DFT results

r²SCAN run on Zr3Pd intermetallic (I-42m) finished: magnetic moment per formula unit = 0.00 μB
r²SCAN+rVV10 run on In2SiTe5 (C2221) finished: magnetic moment per formula unit = 0.00 μB
r²SCAN run on calcium iridium vanadium oxide (Ca7Ir16VO48) (P1) finished: magnetic moment per formula unit = 3.00 μB
GGA-PBE run on Zr2V3Pb4 intermetallic (P63/mcm) finished: magnetic moment per formula unit = 0.00 μB